First-principles data

compound; symmetry; case; functional; result
GaAg2BiS4; I-4; -; HSE06 hybrid DFT; wavenumber of the lowest-lying optical phonon at the Brillouin zone centre (negative if imaginary) 29.18 cm-1
B4N2AsP; Pm; at 3 GPa; HSE06 hybrid DFT; wavenumber of the lowest-lying optical phonon at the Brillouin zone centre (negative if imaginary) 169.7 cm-1
CuAgCoBr4; I-4; -1.5% uniaxial strain along [110]; HSE06 hybrid DFT; wavenumber of the lowest-lying optical phonon at the Brillouin zone centre (negative if imaginary) 36.28 cm-1
CaSWO6; P3; -; DFT (PBEsol); "wavenumber of the lowest-lying optical phonon at the Brillouin zone centre (negative if imaginary) 118.1 cm-1; mean electronic dielectric constant ε_∞ 3.731; n_∞ (orientational average) 1.932; optical anisotropy Δn (n_e − n_o) -0.303"
In4AlN5; Imm2; -1.2% uniaxial strain along [010]; r2SCAN meta-GGA; wavenumber of the lowest-lying optical phonon at the Brillouin zone centre (negative if imaginary) 77.45 cm-1
ordered Hf0.25Zr0.5Ti0.25O2; P-42m; -1% biaxial strain in the (100) plane; r2SCAN meta-GGA; "wavenumber of the lowest-lying optical phonon at the Brillouin zone centre (negative if imaginary) 114.8 cm-1; mean electronic dielectric constant ε_∞ 5.244; n_∞ (orientational average) 2.290"
BaRh3B2; P6/mmm; -1% biaxial strain in the (0001) plane; HSE06 hybrid DFT; wavenumber of the lowest-lying optical phonon at the Brillouin zone centre (negative if imaginary) 89.26 cm-1
Ti4Ag; I4/mmm; +4.5% shear strain between [100] and [001]; HSE06 hybrid DFT; wavenumber of the lowest-lying optical phonon at the Brillouin zone centre (negative if imaginary) 93.31 cm-1